According to optPBE-vdW, CrMnSe4 in C2/m has a unit cell volume (12 atoms) of 255.0 Å³.
According to PET-OMAD-S (machine-learned potential), Pd4Au4Bi in I4/mmm has a unit cell volume (Z = 2) of 299.2 Å³.
At the HSE06+D3 level, RuO2F2 in Cmce shows a unit cell volume (Z = 4) of 263.6 Å³ and a volume per atom of 13.18 Å³.
At the PBEsol level, cubic Na3Bi shows a unit cell volume of 439.1 Å³ and a number of formula units Z of 4.
At the PBEsol level, BaTl2 in P63/mmc shows a unit cell volume of 197.5 Å³ and a number of formula units Z of 2.
According to r2SCAN, W2NbGe2Si4 in C2/m has a unit cell volume (18 atoms) of 257.7 Å³.
At the LDA level, HgZnS2 in Pmn21 shows a unit cell volume of 170.3 Å³ and a number of formula units Z of 2.
At the vdW-DF3-opt2 level, NaSn2P2 in R-3m shows a unit cell volume (hexagonal axes) of 359.7 Å³ and a number of formula units Z of 3.